formula	space group	case	method	remark	result
Be<sub>2</sub>Te<sub>7</sub>Cl<sub>6</sub>	Pnnm	missing Cl atom, Wyckoff position 8h (0.14, 0.15, 0.15)	DD-RSH-CAM	-	ε(+1/-1) − E<sub>v</sub> 1.17 eV; E<sub>c</sub> − ε(+1/-1) 0.91 eV
Y(CN<sub>2</sub>)F	P2<sub>1</sub>/m	O at the N position, crystallographic site 2e, x/a = 0.56, y/b = 0.25, z/c = 0.78	DFT-HSE06	-	ε(+1/-1) − E<sub>v</sub> 3.35 eV; E<sub>c</sub> − ε(+1/-1) 1.20 eV
lutetium pyrogermanate (Lu<sub>2</sub>Ge<sub>2</sub>O<sub>7</sub>)	P-1	Ge-on-Lu antisite defect, Wyckoff position 2i (0.23, 0.45, 0.24)	DFT-HSE06	-	ε(+1/-1) − E<sub>v</sub> 3.03 eV; E<sub>c</sub> − ε(+1/-1) 2.27 eV
zinc-blende SiGe	F-43m	P on Si's site next to a vacancy of Si, an ordered alloy	DFT-r2SCAN	P_Si–v_Si(-1) can rearrange into a lower defect; P_Si–v_Si can rearrange into a lower defect	ε(0/-1) − E<sub>v</sub> 0.32 eV
ordered Hf<sub>0.5</sub>Ti<sub>0.5</sub>O<sub>2</sub>	P2/c	Hf interstitial	DD-RSH-CAM	-	ε(+4/+3) − E<sub>v</sub> 4.08 eV; E<sub>c</sub> − ε(+4/+3) 1.71 eV; ε(+1/0) − E<sub>v</sub> 5.18 eV; E<sub>c</sub> − ε(+1/0) 0.61 eV
eulytite-type bismuth germanate	-	Pb at the Bi position	DD-RSH-CAM	-	ε(+1/0) − E<sub>v</sub> 1.69 eV; E<sub>c</sub> − ε(+1/0) 4.40 eV; ε(0/-1) − E<sub>v</sub> 1.82 eV; E<sub>c</sub> − ε(0/-1) 4.27 eV
monoclinic hafnium oxide	-	F at the O position next to a missing O atom	DFT-r2SCAN	-	ε(+3/+2) − E<sub>v</sub> 2.71 eV; ε(+2/+1) − E<sub>v</sub> 3.05 eV; ε(+1/0) − E<sub>v</sub> 4.17 eV; ε(0/-1) − E<sub>v</sub> 4.54 eV; ε(-1/-2) − E<sub>v</sub> 4.71 eV
Zn2SeS	P3m1	F on Se's site	DFT-HSE06	-	ε(+1/-1) − E<sub>v</sub> 2.20 eV; E<sub>c</sub> − ε(+1/-1) 0.46 eV
zinc-blende AlAs	F-43m	Be on Al's site next to interstitial H	DFT-r2SCAN	Be_Al–H_i(-2) is lower with its parts further apart	ε(0/-2) − E<sub>v</sub> 1.48 eV
Ag<sub>2</sub>AlBS<sub>4</sub>	I-4	S-on-Al antisite defect	r2SCAN with HSE06 band edges	-	ε(0/-1) − E<sub>v</sub> 1.05 eV; E<sub>c</sub> − ε(0/-1) 2.18 eV; ε(-1/-3) − E<sub>v</sub> 2.08 eV; E<sub>c</sub> − ε(-1/-3) 1.15 eV
IGZO (InGaZnO<sub>4</sub>)	P2/m	Mg at the Zn position next to interstitial F, ordered alloy	PBE0	Mg_Zn–F_i(+1) can rearrange into a lower defect; Mg_Zn–F_i can rearrange into a lower defect; the host may rearrange around Mg_Zn–F_i(+1)	ε(+2/+1) − E<sub>v</sub> 0.41 eV; ε(+1/0) − E<sub>v</sub> 0.79 eV
a-O<sub>0.6</sub>La<sub>0.2</sub>Al<sub>0.2</sub>	-	interstitial N, averaged over sites	DFT-HSE06	this method failed its lab check; a learned potential made the glass	ε(-2/-3) − E<sub>v</sub> 2.83 eV; E<sub>c</sub> − ε(-2/-3) 2.44 eV; ε(+1/-1) − E<sub>v</sub> 2.45 eV; E<sub>c</sub> − ε(+1/-1) 2.81 eV; ε(-1/-3) − E<sub>v</sub> 3.14 eV; E<sub>c</sub> − ε(-1/-3) 2.13 eV